Calculated properties

Compound	Space group	Functional	Magnetic moment per atom [μB per atom]
Al2 Ge1 Na1	#139	r²SCAN	0.0